When NaKGe2Cl6 (C2/c) is calculated with r²SCAN+rVV10 shifted to the HSE06 gap, the refractive index extrapolated to infinite wavelength is 1.77, the high-frequency dielectric constant is 3.13, the index of refraction at 589 nm is 1.81, the long-wavelength birefringence is 0.028, the refractive-index anisotropy at 589 nm is 0.033 and the Abbe number (νd) is 25.

When the (0001) face of calcium tin germanide (Ca6Sn2Ge) (P-62m) (Ca3Ge-terminated, with Ca3Sn2 beneath) is calculated with DFT-r2SCAN, the workfunction is 2.33 eV.

We ran DFT-r2SCAN on lanthanum ruthenium iridium germanide (La2RuIr3Ge4) (P-4m2) and found that its atomic volume is 18.7 Å^3/atom.

We ran DFT-r2SCAN on barium tungsten nitride (Ba2W2N5) (C2/m) and found that its 46 component of the elastic stiffness tensor in Voigt notation is 16.1 GPa.

We ran r²SCAN+rVV10 on copper indium ditelluride (R3m) and found that its In NQCC (absolute value) is 187 MHz and its frequency of the uppermost In NQR line is 31.1 MHz.

When HfRhPt6 (P4/mmm) is calculated with DFT-r2SCAN, the electronic density of states N(EF) with SO coupling is 0.89 per eV per atom and the atomisation energy per atom including spin-orbit effects is 5.80 eV/atom.

When L12 Mn3Ge (Pm-3m) (+1.2% uniaxial strain along [001]) is calculated with DFT-HSE06 (remark: doubtful), the wavenumber of the lowest-lying optical phonon at the Brillouin zone centre (negative if imaginary) is 148.6 cm^-1.

When Ga2CuAsS2 (I-4m2) (at 600 K) is calculated with DFT-r2SCAN, the κ_lat is 4.4 W/mK, the phonon thermal conductivity of the isotopically pure crystal is 4.5 W/mK, the κ_lat (grain size 100 nm) is 2.6 W/mK, the lattice heat diffusivity is 2.2 mm²/s, the CV/V is 2.03 MJ/(m³ K) and the heat-capacity-weighted anharmonic linewidth (% of frequency) is 4.1.

We ran DFT-r2SCAN on niobium molybdenum silicide (Nb5Mo5Si6) (Cm) and found that its Bader partial charge averaged over Nb sites is 0.80 e, its Bader partial charge averaged over Mo sites is 0.24 e and its Bader partial charge averaged over Si sites is -0.86 e.

When praseodymium copper oxide (Pr2Cu2O5) (Pbam) is calculated with DFT-r2SCAN, the 11 component of the elastic stiffness tensor in Voigt notation is 144 GPa, the 12 component of the elastic stiffness tensor in Voigt notation is 119 GPa, the 13 component of the elastic stiffness tensor in Voigt notation is 116 GPa, the 22 component of the elastic stiffness tensor in Voigt notation is 214 GPa, the 23 component of the elastic stiffness tensor in Voigt notation is 86.8 GPa and the 33 component of the elastic stiffness tensor in Voigt notation is 306 GPa.

We ran DFT-r2SCAN on the (010) face of scandium silicide (Sc3Si5) (Fdd2) (ScSi-terminated, with Si beneath and, on the other side, Si-terminated, with ScSi beneath) and found that its average surface energy is 1.25 J/m2 and its mean direction-averaged surface stress (tensile positive) is 0.9 N/m.

We ran r²SCAN+rVV10 on the (100) face of mercury zinc telluride (HgZn3Te4) (Pmn21) (HgZnTe2-terminated, with Te beneath and, on the other side, Te-terminated, with 2 Zn beneath) and found that its average surface energy is 0.34 J/m2 and its mean direction-averaged surface stress (tensile positive) is 0.3 N/m.